Computed values

crystal & space group & system & method & remark & result \\
\hline
Y$_{2}$Si$_{3}$O$_{9}$ & No. 193 & - & r²SCAN & - & mass density 3.62 g cm⁻³; formation energy ΔE$_{cp}$ relative to the most competing phases 45 meV/atom; cohesive energy E$_{c}$ 6.77 eV/atom \\
GaSiO3 & P-31m & - & r²SCAN & - & mass density 4.22 g cm⁻³; formation energy ΔE$_{cp}$ relative to the most competing phases 234 meV/atom; cohesive energy E$_{c}$ 5.49 eV/atom \\
Ba-Au-Ga-Sn compound Ba$_{2}$Au$_{4}$Ga$_{3}$Sn & No. 115 & - & r²SCAN & - & mass density 9.75 g cm⁻³ \\
amorphous As40Ge5Te49S6 & - & - & a learned potential & - & ρ 5.117 g cm⁻³; number density (ρ$_{N}$) 31.442 atoms/nm³; average coordination number Z 2.595 \\
InSnGeN$_{3}$ & No. 33 & spin polarisation off & r²SCAN+rVV10 & - & mass density 5.90 g cm⁻³; cohesive energy E$_{c}$ 4.17 eV/atom \\
melt-quenched amorphous Ta$_{0.41}$Hf$_{0.33}$Ge$_{0.26}$O$_{2.21}$ & - & - & r²SCAN+rVV10 & a learned potential made the glass & ρ 7.12 g cm⁻³ \\
Ag$_{2}$InBSe$_{4}$ & No. 82 & - & r²SCAN & - & mass density 5.82 g cm⁻³; formation energy ΔE$_{cp}$ relative to the most competing phases 33 meV/atom; cohesive energy E$_{c}$ 3.38 eV/atom \\
BiZnVO5 & P21/c & - & r²SCAN+U & - & mass density 6.02 g cm⁻³; formation energy ΔE$_{cp}$ relative to the most competing phases 11 meV/atom \\